Simulation summary

intermetallic Sr2Rh4AgSn3 [P-4m2] | DFT (r2SCAN) | absorption of a small sphere in water (400 to 700 nm): 22 μm²/μm³ | absorption of a small sphere in water (700 to 1350 nm): 6.0 μm²/μm³